Simulation summary

formula, space group, case, method, remark, result
InSb3S6, P21/m, "(001) surface plane, terminated by S over Sb and S, from the bulk band edges", HSE06, -, E_vac − E_CBM 4.29 eV
C12H6KN4O2S, P21/m, "(010) surface, ending in O over KC12N4H6S", r2SCAN+rVV10, -, "shift of the outer O atoms toward the vacuum, relative to the slab midplane -0.22 Å"
Mo5Ge3 (110) (I4/mcm) contact on aluminum arsenate (01-12) (P3121), -, -, r2SCAN+rVV10 with HSE06 band edges, this method failed a lab check: a barrier's change between two metals on one substrate, electron barrier height 1.68 eV; hole barrier height 4.55 eV
RbAgBeBr4, P21/m, -, r2SCAN+rVV10 shifted to the HSE06 gap, -, RI at 589 nm (vibration direction 54° from a) 1.86; refractive index nb at 589 nm 1.86; principal index of refraction at λ = 589 nm with vibration direction 35° from c 1.90